compound, symmetry, system, method, predicted Ce³⁺ 5d level position below the host CBM [eV]
calcium strontium orthosilicate, No. 14, site: Sr, "PBEsol, at the ground state's structure", 0.84
lithium strontium orthosilicate, No. 152, -, "PBEsol, at the ground state's structure", 1.01
BO₃SbSr₃, No. 194, -, "r2SCAN+U, at the ground state's structure", 0.88
KS₄SiY, No. 4, -, "PBEsol, at the ground state's structure", 0.61
La2MgAl2O7, P-421m, -, "r2SCAN+U, at the ground state's structure", 0.36
calcium thioaluminate, No. 62, -, "r2SCAN+U, at the ground state's structure", 0.94